First-principles data

FeI3 [P-31m, No. 162] was studied in r2SCAN+rVV10, where its unit-cell volume (8 atoms) equals 280.6 Å³ and its volume per atom equals 35.08 Å³.
In3O4 [R-3m, No. 166] was studied in r²SCAN, where its unit-cell volume (hexagonal axes) equals 303.4 Å³, its number of formula units Z equals 3 and its volume per atom equals 14.45 Å³.
TlBSe3 [Cc, No. 9] was studied in HSEsol, where its unit-cell volume (Z = 4) equals 477.2 Å³.
Within r2SCAN+rVV10, AuBr2Cl [C2/m, No. 12] is found to have a unit-cell volume (Z = 4) of 478.7 Å³.
Sn2CuLi [P-3m1, No. 164] was studied in r²SCAN, where its unit-cell volume (4 atoms) equals 84.64 Å³ and its volume per atom equals 21.16 Å³.
Ga2ZnSrSi [Imm2, No. 44] was studied in r²SCAN, where its unit-cell volume (Z = 2) equals 200.1 Å³.
CrFeO3 [R-3, No. 148] was studied in r2SCAN+U, where its unit-cell volume (hexagonal axes) equals 298.2 Å³ and its number of atoms in the cell equals 30.
Within r2SCAN+U, V10SrO15 [Cmce, No. 64] is found to have a unit-cell volume (104 atoms) of 1112 Å³ and a volume per atom of 10.69 Å³.
Within r2SCAN+rVV10, BiCuC2O6 [P2_12_12_1, No. 19] is found to have a unit-cell volume of 534.8 Å³, a number of atoms in the cell of 40 and a volume per atom of 13.37 Å³.
Within GFN1-xTB (tight binding), TiZr3Se8 [Pmm2, No. 25] (remark: doubtful: it relaxed to a cell whose proportions differ from the given one's by over 8%) is found to have a unit-cell volume (12 atoms) of 285.7 Å³.
AlLiGe [P4/nmm, No. 129] was studied in r²SCAN, where its unit-cell volume equals 109.4 Å³ and its number of formula units Z equals 2.
Within PET-OMat-S (machine-learned potential), Ni5MnCo6Fe4 [Fmmm, No. 69] is found to have a unit-cell volume of 710.5 Å³ and a number of formula units Z of 4.
Within SevenNet-l3i5 (machine-learned potential), Zn3Au4Ti [Cmmm, No. 65] is found to have a unit-cell volume (Z = 2) of 263.4 Å³.
Within GGA-PBEsol, Au3In2P5 [R3m, No. 160] is found to have a unit-cell volume (hexagonal axes, 30 atoms) of 673.2 Å³.
Within PET-OMat-S (machine-learned potential), V3NbCN3 [P3m1, No. 156] is found to have a unit-cell volume (8 atoms) of 75.89 Å³.
Nb3Rh [Pm-3n] was studied in optPBE-vdW, where its unit-cell volume equals 138.3 Å³ and its number of formula units Z equals 2.